Simulation summary

Q: What does r²SCAN give for HfTiAl (P63/mmc)?
A: The volume of the conventional unit cell (6 atoms) is 108.6 Å³.

Q: What does r²SCAN+rVV10 give for Ba₆PS₄ (Cmcm)?
A: The volume of the conventional unit cell (Z = 4) is 1516 Å³.

Task: estimate the GGA-PBEsol result for SnH₂ (I4/mmm).
Answer: volume of the conventional unit cell 72.43 Å³ and number of formula units Z 2

Q: What does r²SCAN give for LaRuIrGa2 (I-4m2)?
A: The volume of the conventional unit cell is 188.3 Å³, the number of formula units Z is 2 and the volume per atom is 18.83 Å³.

Task: estimate the HSE result for ordered In₀.₇₅Ga₀.₂₅P₀.₂₅As₀.₇₅ (P3m1).
Answer: volume of the conventional unit cell (8 atoms) 211.1 Å³

Task: estimate the r²SCAN result for HfMoTi₂O₈ (Pmmm).
Answer: volume of the conventional unit cell 134.9 Å³ and number of formula units Z 1

Q: What does AM05 give for CsCl-type YCu?
A: The volume of the conventional unit cell (2 atoms) is 39.47 Å³ and the volume per atom is 19.73 Å³.

Task: estimate the HSE06+D3(BJ) result for P₄O₂S₂TeSe (Cm).
Answer: volume of the conventional unit cell (Z = 2) 358.4 Å³

Task: estimate the r²SCAN result for SrAl₂Ge₂ (P3̄m1).
Answer: volume of the conventional unit cell (5 atoms) 115.3 Å³

Q: What does GGA-PBE give for Cd₆S₄SeTe (P3m1)?
A: The volume of the conventional unit cell is 333.5 Å³, the number of formula units Z is 1 and the volume per atom is 27.79 Å³.

Q: What does SG4 give for Hg3STe2 (Cmc21)?
A: The volume of the conventional unit cell (Z = 4) is 749.3 Å³.

Task: estimate the r²SCAN result for CaLaCoO₄ (C2/m).
Answer: volume of the conventional unit cell 338.8 Å³, number of atoms in the cell 28 and volume per atom 12.10 Å³

Q: What does r²SCAN give for LiRh (Pm3̄m)?
A: The volume of the conventional unit cell (Z = 1) is 24.08 Å³.

Q: What does PET-MAD-S 1.6+D3(BJ) (machine-learned potential) give for ordered Cs₁.₅K₀.₅AgSb (Pm)?
A: The volume of the conventional unit cell (8 atoms) is 309.7 Å³.

Q: What does r²SCAN give for Pb₈Zn₃F₂₂ (P1̄)?
A: The volume of the conventional unit cell is 966.2 Å³, the number of formula units Z is 2 and the volume per atom is 14.64 Å³.

Task: estimate the vdW-DF2 result for Sn₃PbSe₄ (Pm3̄m).
Answer: volume of the conventional unit cell 260.2 Å³, number of formula units Z 1 and volume per atom 32.52 Å³

Q: What does revTPSS give for Ta₃Pd₂ (I4/mmm)?
A: The volume of the conventional unit cell (10 atoms) is 164.5 Å³.

Q: What does HSE06+D3(BJ) give for BrF₅ (Cmc2₁)?
A: The volume of the conventional unit cell (Z = 4) is 384.1 Å³.

Q: What does r²SCAN+D3(BJ)-ATM give for tetragonal SrTiO₃ (I4/mcm)?
A: The volume of the conventional unit cell is 236.7 Å³ and the number of formula units Z is 4.

Task: estimate the PET-OMat-S (machine-learned potential) result for Mg₂NiAg₃ (R3̄m).
Answer: volume of the conventional unit cell (hexagonal axes) 323.8 Å³ and number of atoms in the cell 18

Q: What does r²SCAN give for Sm₃Co₂Ge₄ (C2/m)?
A: The volume of the conventional unit cell is 355.0 Å³ and the number of atoms in the cell is 18.

Task: estimate the r²SCAN result for TiCoIrAl (F4̄3m).
Answer: volume of the conventional unit cell 215.0 Å³ and number of atoms in the cell 16

Task: estimate the r²SCAN result for Pa2O5 (C2/c).
Answer: volume of the conventional unit cell (28 atoms) 462.3 Å³

Task: estimate the MACE-MPA-0 (machine-learned potential) result for Ag₁₂In₂GaSn (I4/mmm).
Answer: volume of the conventional unit cell 601.5 Å³, number of atoms in the cell 32 and volume per atom 18.80 Å³

Task: estimate the r²SCAN+rVV10 result for RaPrCuS₃ (Cmcm).
Answer: volume of the conventional unit cell 605.5 Å³ and number of formula units Z 4

Task: estimate the GGA-PBEsol result for Cs2NaFeF6 (Fm-3m).
Answer: volume of the conventional unit cell 654.3 Å³ and number of formula units Z 4

Q: What does r²SCAN give for La₄Pd₁₂Si (Im3̄m)?
A: The volume of the conventional unit cell (Z = 2) is 630.4 Å³ and the volume per atom is 18.54 Å³.

Task: estimate the r²SCAN result for Pd₂AuAl (P4/mbm).
Answer: volume of the conventional unit cell 121.5 Å³, number of formula units Z 2 and volume per atom 15.19 Å³

Task: estimate the GGA-PBEsol result for MgAgInSe3 (Cm).
Answer: volume of the conventional unit cell 323.4 Å³ and number of atoms in the cell 12

Q: What does r²SCAN give for BaMnNiAs₂ (I4̄m2)?
A: The volume of the conventional unit cell (10 atoms) is 214.2 Å³.

Q: What does r²SCAN give for AgTeF₆ (Fm3̄m)?
A: The volume of the conventional unit cell is 635.8 Å³, the number of atoms in the cell is 32 and the volume per atom is 19.87 Å³.

Task: estimate the GGA-PBEsol result for LuYRu₂Si₂ (P4mm).
Answer: volume of the conventional unit cell 109.9 Å³, number of atoms in the cell 6 and volume per atom 18.31 Å³